Simulation summary

compound, space group, system, theory, remark, result
double perovskite Ca2FeMoO6 (0 1 0) surface, -, 11.0 Å slab, PET-OMat-S (machine-learned potential), -, surface energy σ 0.9 J/m^2
Sr3ScP3, P21/c, interstitial Sr, r²SCAN+rVV10 with HSE06 band edges, further charges may be stable, "spectral width of the emission at room temperature (h⁺ capture, initial q = +1) 0.26 eV"
ordered ZnSe0.5Te0.5, "P3m1, No. 156", -, Stillinger-Weber (force field), -, average volume per atom 26 A^3/atom
Zn2TaN3, "Cmc2_1, No. 36", -, "derived from HSE06, and from the Bethe-Salpeter equation (on r²SCAN's bands, from G0W0's gap), with any spin-orbit correction", -, first bright exciton energy with spin-orbit correction 3.63 eV
Li3NpO4, "I4/mmm, No. 139", -, r²SCAN+U, -, magnitude of the spin contribution to the neptunium magnetic moment in the presence of SOC 1.61 Bohr magnetons
La5V2O12, C2, at 300 K, r²SCAN+U, -, median MFP of heat-carrying phonons 18 nm; median phonon group velocity (heat-carrying modes) 2.8 km s⁻¹; median phonon lifetime (heat-carrying modes) 6.2 ps
HfCo4Ga3, "P4/mmm, No. 123", -, r2SCAN meta-GGA, -, shortest Co–Ga distance 2.50 Å; shortest Hf–Co distance 2.59 Å
RaPdO2, "Cmcm, No. 63", -, r2SCAN meta-GGA, -, convex hull distance ΔE_hull 0.0 meV atom⁻¹; E_coh per atom 4.53 eV/atom; ρ 8.11 g/cc; E_form (SOC) -1.718 eV/atom
MnMo2Se4S2, Cc, -, r²SCAN+rVV10, -, K/μ 1.49; P-wave velocity VP 3.86 km s⁻¹; vt 2.30 km s⁻¹; average speed of sound 2.54 km s⁻¹; θD 280 K; minimum lattice thermal conductivity 0.65 W/m-K
KCeMnTe3, Cmcm, -, r²SCAN+rVV10, -, effective electron mass in the c direction 12 m0
ordered Hf0.5Zr0.5O2, "Pc, No. 7", "gallium dopant on a hafnium site paired with an yttrium dopant on a hafnium site (GaHf–YHf), ordered alloy", HSE06 hybrid DFT, some electrons of Ga_Hf–Y_Hf(-4) may be the host's own; the host may rearrange around Ga_Hf–Y_Hf(-4); some electrons of Ga_Hf(-3) may be the host's own; the host may rearrange around Ga_Hf(-3), "pair binding energy (EF at the CBM, positive if bound) -0.39 eV"
Mg4RuGa5, "I4mm, No. 107", -, r2SCAN meta-GGA, -, average Bader volume per Mg atom 10.0 Å³; average Bader volume per Ru atom 22.8 Å³; average Bader volume per Ga atom 25.8 Å³
Na2Pd3O4, "Immm, No. 71", -, GW (G0W0@r²SCAN), -, calculated minimum direct band gap 1.47 eV; VBM quasiparticle weight Z 0.71; quasiparticle residue at the bottom of the conduction band 0.70; calculated fundamental gap including spin–orbit effects 1.47 eV; calculated smallest direct gap including spin–orbit coupling (SOC) 1.47 eV
ordered In0.5Ga0.5N, "P3m1, No. 156", -, DFT (PBEsol), -, lowest Γ-point phonon frequency excluding acoustic modes (imaginary reported as negative) 105.0 cm⁻¹
ordered Ba0.5Ca0.5O, "Pnma, No. 62", absolute temperature 300 K, r2SCAN meta-GGA, -, median MFP of heat-carrying phonons 23 nm; median phonon group velocity (heat-carrying modes) 2.5 km s⁻¹; median phonon lifetime (heat-carrying modes) 8.2 ps
Sr3Pd7Si2, "R-3m, No. 166", -, r2SCAN meta-GGA, "metallic, and in good metals electrons carry most of the heat", K/μ 2.78; P-wave velocity VP 4.12 km s⁻¹; vt 2.03 km s⁻¹; average speed of sound 2.28 km s⁻¹; θD 253 K; minimum lattice thermal conductivity 0.63 W/m-K
Be0.625Zn0.375SiN2, Pna21, random alloy, r2SCAN meta-GGA, -, ΔH_mix 43.9 meV atom⁻¹; alloy interaction parameter 0.750 eV per shared site; ρ 3.94 g/cc; excess volume relative to Vegard's law 0.7 %
InSbS4, "I-4, No. 82", -, r2SCAN meta-GGA, -, ρ 3.49 g/cc; E_hull (compound itself excluded from the hull) 113 meV atom⁻¹; E_coh per atom 3.13 eV/atom
BaNbAs, P4/nmm, -, r²SCAN+rVV10, -, "absorption cross section per particle volume (C_abs/V) for a small sphere immersed in water, 400 to 700 nm 14 μm²/μm³; absorption cross section per particle volume (C_abs/V) for a small sphere immersed in water, 700 to 1350 nm 9.2 μm²/μm³"
La3Y3Li3Mg2Al, "Imm2, No. 44", -, DFT (PBEsol), -, formation energy per atom 0.0 eV/atom
TiPdSi, Pnma, "(001) surface, 14.7 Å film", HISS, -, calculated VBM–CBM gap 0.0 eV
AuSiP, "R3m, No. 160", conduction-band electrons, r²SCAN + spin-orbit coupling, "The undoped crystal's own electrons and holes change the coefficient by 10 μV/K or more up to 10¹⁸ per cm³ at 900 K, and the second set's often at heavier doping and lower temperature too. Those values hang on the gap, and on giving electrons and holes the same relaxation time. r2SCAN usually makes a gap too narrow. HSE06 gives these bands a gap of 1.34 eV", peak τ-scaled power factor σS²/τ at room temperature under the constraint abs(S) ≥ 100 μV K⁻¹ 9.4 ×10¹⁰ W/(m K² s)
ordered Mg0.25Cd0.5Zn0.25O, "R3m, No. 160", sheared by +3.6% between the [0001] and [11-20] axes, DFT (PBEsol), -, E(ε) − E(0) 0.843 meV atom⁻¹; tangential stress 0.544 GPa
SrLaAsSe, "R3m, No. 160", missing selenium atom (VSe), DD-RSH-CAM, further charges may be stable, trap level Et − Ev (+1/+2) 0.93 eV; trap depth Ec − Et (+1/+2) 0.54 eV
BaFe12O19, "P6_3/mmc, No. 194", -, DFT (PBE), "the same as without the splitting, since it is a metal in PBE", top Γ-point phonon frequency ν_max with the long-range dipole-dipole (LO-TO) correction 590 cm⁻¹
AmS2I2, "P-1, No. 2", -, r²SCAN+rVV10 shifted to the HSE06 gap, -, n(589 nm) at 26° from the a axis 1.41; refractive index at 589 nm in a direction 58° from the b axis 1.63; index of refraction at 589 nm for light polarized 38° from the c-axis 2.18
Ca2Ir2Si, C2/c, -, r2SCAN meta-GGA, -, formation energy per atom -0.8 eV/atom
NiIrTeO6, "P-31c, No. 163", absolute temperature 300 K, r²SCAN+U, -, upper cut-off frequency enclosing 50% of the integrated spectral thermal conductivity κ(ω) for 100 nm grains 88 cm⁻¹; upper cut-off frequency enclosing 90% of the integrated spectral thermal conductivity κ(ω) for 100 nm grains 235 cm⁻¹
"DyH2(111) on a VB(010) substrate, fit 2", -, -, r²SCAN+rVV10, -, work of separation 2.95 J/m^2; minimum distance across the interface d_min 1.77 Å; contact potential difference Φ(film) − Φ(substrate) -0.926 eV
CsK2PdF5, "P4/mbm, No. 127", -, r2SCAN meta-GGA, -, rms vibrational amplitude of cesium in the c direction at 298 K 0.147 Å; rms thermal displacement of Cs atoms normal to the c axis at 298 K 0.133 Å; rms vibrational amplitude of potassium in the c direction at 298 K 0.126 Å; rms thermal displacement of K atoms normal to the c axis at 298 K 0.129 Å; rms vibrational amplitude of palladium in the c direction at 298 K 0.100 Å; rms thermal displacement of Pd atoms normal to the c axis at 298 K 0.108 Å
amorphous Zr65La35 oxide, -, -, r2SCAN meta-GGA, a learned potential made the glass, static dielectric constant 23.551
RbMgPdCl6, C2, -, r²SCAN+rVV10, -, net magnetic moment μ 0.1 μB per atom